formula; symmetry; functional; remark; net moment [μB/formula unit]
MoCo4; I4/m, No. 87; DFT-r2SCAN; another spin order may be lower; 5.58
Hg9O6Br2; P1, No. 1; r2SCAN+D4; -; 0.00
Cd(HCO2)(OH); Pmn2_1, No. 31; DFT-r2SCAN; -; 0.00
TiO(OH)2; Ima2; r2SCAN+D4; -; 0.00